Calculated properties

Task: estimate the r²SCAN result for cubic Ag6Cu6S12Sb4Se (space group I-43m).
Answer: local magnetic moment on Cu 0.17 μ_B and local magnetic moment on S 0.05 μ_B

Task: estimate the r2SCAN+U result for BaSrCo2O6 (space group P-6m2).
Answer: local magnetic moment on Co 0.96 μ_B

Task: estimate the r²SCAN result for Ti4Co3 (space group R-3).
Answer: local magnetic moment on Co 1.38 μ_B

Task: estimate the r²SCAN result for tetragonal iron cobalt germanide (Fe2CoGe) (space group P4/mmm).
Answer: local magnetic moment on Fe 2.88 μ_B, local magnetic moment on Co 1.81 μ_B and local magnetic moment on Ge -0.08 μ_B

Task: estimate the r²SCAN result for orthorhombic intermetallic CePt (space group Cmcm).
Answer: local magnetic moment on Ce 0.94 μ_B

Q: What does r²SCAN give for rhombohedral intermetallic Ti3Nb3Bi2 (space group R32)?
A: The local magnetic moment on Ti is 0.37 μ_B.

Q: What does r2SCAN+U give for CaCuMg6O8 (space group P4/mmm)?
A: The local magnetic moment on Cu is 0.65 μ_B.

Task: estimate the r²SCAN result for cubic intermetallic CrMn2Ru (space group Fm-3m).
Answer: local magnetic moment on Cr -3.09 μ_B, local magnetic moment on Mn 3.56 μ_B and local magnetic moment on Ru 0.34 μ_B

Q: What does r2SCAN+rVV10 give for rhombohedral BSe3V (space group R-3)?
A: The local magnetic moment on V is 1.38 μ_B and the local magnetic moment on Se is -0.08 μ_B.

Task: estimate the r2SCAN+U+rVV10 result for triclinic Tl2Ni(H2P2O7)2·2H2O (space group P-1).
Answer: local magnetic moment on Ni 1.74 μ_B

Task: estimate the r2SCAN+U result for CeMoO4Cl (space group P21/c).
Answer: local magnetic moment on Ce 0.95 μ_B

Q: What does r2SCAN+U give for SrNiCr2O8 (space group R-3)?
A: The local magnetic moment on Ni is 1.68 μ_B and the local magnetic moment on Cr is 0.04 μ_B.

Q: What does r²SCAN give for monoclinic strontium silver chromium selenide (SrAgCrSe3) (space group P21/m)?
A: The local magnetic moment on Cr is 2.98 μ_B.

Task: estimate the r2SCAN+rVV10 result for orthorhombic NH4CuPO4·H2O (space group Pmn21).
Answer: local magnetic moment on Cu 0.73 μ_B

Task: estimate the r2SCAN+rVV10 result for trigonal potassium lithium protactinium chloride (KLiPaCl6) (space group P-31c).
Answer: local magnetic moment on Pa 0.93 μ_B

Q: What does r²SCAN give for cubic intermetallic TiVMoAl (space group F-43m)?
A: The local magnetic moment on Ti is -0.63 μ_B, the local magnetic moment on V is 1.29 μ_B and the local magnetic moment on Mo is -0.37 μ_B.